DFT results

compound, space group, functional, energy above hull (E_hull) [meV per atom], cohesion energy [eV per atom], Fermi-level density of states [per eV per atom], band-structure Sommerfeld coefficient γ_band [mJ/(mol K²)], mass per unit volume [g/cm3], heat of formation with spin-orbit effects included [eV per atom]
Hf3TiPd2, P4mm, r²SCAN, 11, 5.82, 0.59, 8.28, 11.95, -0.490